First-principles data

Crystal & Space group & Case & Method & Result \\
\hline
KBiO$_2$ & C2/c & - & r2SCAN meta-GGA & electron Fröhlich coupling constant 2.24; binding energy of the electron polaron 113 meV; electron polaron mass 0.99 mₑ; Fröhlich coupling constant α for holes 3.34; binding energy of the hole polaron 166 meV; polaron mass for holes 3.1 mₑ \\
RbSbBrF$_3$ & P$\bar{1}$ & - & r2SCAN meta-GGA & vibrational free energy F$_{vib}$ at T = 50 K 33 meV/atom; vibrational free energy F$_{vib}$ at T = 100 K 26 meV/atom; vibrational free energy F$_{vib}$ at T = 200 K 2 meV/atom; vibrational free energy F$_{vib}$ at T = 298 K -33 meV/atom; vibrational free energy F$_{vib}$ at T = 600 K -181 meV/atom; vibrational free energy F$_{vib}$ at T = 1000 K -435 meV/atom \\
Fm$\bar{3}$m Mg$_2$Si (110) grown on F$\bar{4}$3m HoAuSn (110) & - & - & r²SCAN+rVV10 & ideal work of separation (W$_{sep}$) 2.20 J/m2; shortest distance across the interface 2.68 Å; interfacial dipole energy -0.357 eV \\
ordered CdTe$_{0.875}$Se$_{0.125}$ & F$\bar{4}$3m & F$_{Se}$ & DD-RSH-CAM & E(+1/−1) - E$_{VBM}$ 1.49 eV; E$_{CBM}$ - E(+1/−1) 0.30 eV \\
ordered SrAgAs$_{0.5}$P$_{0.5}$ & P$\bar{6}$m2 & - & r2SCAN meta-GGA & formation energy per atom -0.90 eV atom⁻¹ \\
CsNaCoCl$_4$ & P2$_1$/m & - & HSE06 hybrid DFT & theoretical band-gap energy 4.71 eV \\
Sr$_2$P$_2$O$_7$ & C2/m & - & r²SCAN + SOC & SOC-induced valence-band spin splitting 0.00 meV; spin-splitting parameter α of the valence band 0.00 eV Å; spin splitting of the conduction band 0.00 meV; spin-splitting strength α in the conduction band 0.00 eV Å \\
Cu3TeS & P21/m & - & r²SCAN+rVV10 & C55 26.5 GPa; C66 16.0 GPa; C15 -7.3 GPa; C25 -15.0 GPa \\